Calculated properties

compound  symmetry  system  theory  remark  result
Rh₂Pd₃Pt₃  Pmmm  -  DFT (r2SCAN)  -  field gradient Vzz (Rh) -0.57 ×10²¹ V/m²; field gradient's asymmetry (Rh) 0.67
Ga₇AlTe₂Se₆  P3m1  -  r2SCAN+D3(BJ)  -  hole mass (harmonic mean over directions) 0.340 m_e
HgZnS2  P-4m2  interstitial H  r2SCAN with HSE06 band edges  -  transition level above valence band (+1/0) 1.53 eV; transition level below conduction band (+1/0) 0.01 eV
MgCd₄S₅  R3m  indium on the cadmium site, site 3a at 0 0 0.8, in the growth that favours it most  r2SCAN+rVV10 with HSE06 band edges  -  formation energy with Fermi level at valence band top (charge +1) -1.68 eV; formation energy with Fermi level at valence band top (charge 0) 0.67 eV
AlP(110) (F4̄3m)/Si(110) (Fd3̄m) heterojunction  -  -  r2SCAN+rVV10 with dielectric-dependent hybrid r2SCAN band edges  this method missed its lab check  conduction offset (film less substrate) 0.16 eV
Nb₂V₃Al  R3̄m  -  hybrid DFT (HSE06)  -  volume 15.0 Å³ per atom
WNi₃  Pmmn  -  DFT (PBEsol)  -  calculated band gap 0.00 eV
Zr₄NiCo  I422  -  DFT (PBEsol)  -  density of states within about 0.4 eV of the Fermi level 1.175 states/eV per atom
LaBiS3  P21/m  -  r2SCAN+SOC  The undoped crystal's own electrons and holes change the coefficient by 10 μV/K or more up to 10¹⁸ per cm³ at 900 K, and the second set's often at heavier doping and lower temperature too. Those values hang on the gap, and on giving electrons and holes the same relaxation time. r2SCAN usually makes a gap too narrow. HSE06 gives these bands a gap of 1.32 eV  undoped conductivity over relaxation time (best conducting, 600 K) 0.00075 ×10¹⁸ per Ω m s; undoped conductivity over relaxation time (best conducting, 900 K) 0.032 ×10¹⁸ per Ω m s; undoped conductivity over relaxation time (second, 600 K) 0.00030 ×10¹⁸ per Ω m s; undoped conductivity over relaxation time (second, 900 K) 0.013 ×10¹⁸ per Ω m s; undoped conductivity over relaxation time (third, 600 K) 0.00016 ×10¹⁸ per Ω m s; undoped conductivity over relaxation time (third, 900 K) 0.0066 ×10¹⁸ per Ω m s
HfTiFe₂Ir₂Al₂  P4̄m2  -  DFT (r2SCAN)  -  electrons per atom (filled shells, Hf 5d) 3.2; band centre from the valence band top (filled shells, Hf 5d) -3.33 eV; electrons per atom (filled shells, Ti 3d) 2.8; band centre from the valence band top (filled shells, Ti 3d) -2.63 eV; electrons per atom (filled shells, Fe 3d) 7.0; band centre from the valence band top (filled shells, Fe 3d) -1.43 eV
BaAl2SnS6  C2/c  -  r2SCAN+rVV10  -  energy of formation -1.29 eV per atom
KSc(SeO₃)₂  Pnma  -  DFT (r2SCAN)  -  electron mass (along b) 2.4 m_e; electron mass (along c) 4.8 m_e; electron mass (along a) 8.2 m_e
RbKTiO₃  P2₁/m  -  DFT (r2SCAN)  -  distance to the next valence band 0.00 eV
GaSb/In0.125Ga0.875Sb on GaSb(001)  -  -  HSE06+SOC  -  electron barrier from the first layer into the second -0.0884 eV; hole barrier from the first layer into the second -0.0479 eV; calculated first layer's gap 0.589 eV; calculated second layer's gap 0.453 eV
Cr₃FeIr₁₂  P4/mmm  -  DFT (r2SCAN)  -  log moment slope with log volume 1.93; hydrostatic bulk modulus 308 GPa
C₆H₁₀O₃  P3₂  -  r2SCAN+rVV10  -  energy above hull 152 meV/atom; cohesive energy 4.54 eV/atom; density 1.38 g/cm³
BaSr3Ti4O12  P4/mmm  -  DFT (r2SCAN)  -  mean Bader charge (Ba) 1.56 e; mean Bader charge (Sr) 1.63 e; mean Bader charge (Ti) 2.33 e; mean Bader charge (O) -1.32 e
GaInS₂  R3̄m  -  DFT (r2SCAN)  -  volume 21.0 Å³ per atom
CsCrP₂O₂Se₅  P1  -  r2SCAN+rVV10  -  electron density of states mass 5.3 m_e; effective density of conduction states at 300 K 3e+20 per cm³; distance to the next conduction band of its spin 0.21 eV; hole mass 5.7 m_e; hole density of states mass 6.3 m_e; effective density of valence states at 300 K 4e+20 per cm³
Hg₂SiSe₄  I4̄2m  -  DFT (r2SCAN)  -  volume 28.2 Å³ per atom
Ba₆Ca₂RuIr₃O₁₈  Cm  -  DFT (r2SCAN)  -  states at the Fermi level 0.22 per eV per atom
WGe₂  I4/mmm  dilute boron on the germanium site  DFT (r2SCAN)  -  heat of solution at saturation 1.91 eV; change of volume -5.6 Å³ per solute atom
SrBi₆V₄O₂₀  P1̄  paired Bi-on-Sr and Sr-on-Bi antisites, charge: 0  DFT (r2SCAN)  -  energy to exchange two nearby atoms 0.32 eV
AgCuCl₄  C2/c  -  r2SCAN+U+rVV10  -  volume 23.1 Å³ per atom